First-principles data

DFT (LDA) run on Hg1 Sn1 Zn2 [F4̄3m, #216] finished: unit-cell volume = 314.2 Å³, number of atoms in the cell = 16
DFT (PBEsol) run on In2 Pt2 Sr1 [P2₁/m, #11] finished: volume of the unit cell (10 atoms) = 229.8 Å³, volume per atom = 22.98 Å³
optB88-vdW run on CdHgSeTe [P-6m2] finished: cell volume = 281.4 Å³, number of formula units Z = 2
DFT (PBEsol) run on In2 N4 Sn1 Zn1 [Pm, #6] finished: unit-cell volume (8 atoms) = 115.9 Å³
DFT (LDA) run on hexagonal Ni₃Sn finished: cell volume V = 96.45 Å³, number of atoms in the cell = 8
DFT (r2SCAN) run on B3 Na3 O8 Si1 [P4̄, #81] finished: unit-cell volume (15 atoms) = 142.8 Å³
DFT (r2SCAN) run on TaFeAl2 [P3m1] finished: unit-cell volume (12 atoms) = 174.4 Å³
RPBE run on antifluorite sodium sulphide [Fm3̄m, #225] finished: cell volume V = 302.2 Å³, number of formula units Z = 4
PET-MAD-S 1.6+D3(BJ) (machine-learned potential) run on Mg1 S6 Zn5 [Cm, #8] finished: unit cell volume (24 atoms) = 475.0 Å³, volume per atom = 19.79 Å³
PET-OMat-S (machine-learned potential) run on Mg4SeSTe2 [I-4] finished: cell volume (16 atoms) = 469.3 Å³
DFT (r2SCAN) run on F1 Gd1 Se1 [P4/nmm, #129] finished: volume of the unit cell (Z = 2) = 109.9 Å³
DFT (r2SCAN) run on B2 Ce1 Ir3 [P6/mmm, #191] finished: unit-cell volume = 81.54 Å³, number of atoms in the cell = 6
MACE-MPA-0 (machine-learned potential) run on La2AlSn [Amm2] finished: cell volume = 245.5 Å³, number of atoms in the cell = 8
DFT (r2SCAN) run on Ge1 Rh1 Ti1 [P6̄2m, #189] finished: unit cell volume (9 atoms) = 135.7 Å³
DFT (PBE) run on B2 Be1 O4 [Pmn2₁, #31] finished: unit-cell volume (14 atoms) = 100.1 Å³, volume per atom = 7.150 Å³
PBEsol+D3 run on rock-salt InP [Fm-3m] finished: unit-cell volume = 158.8 Å³, number of atoms in the cell = 8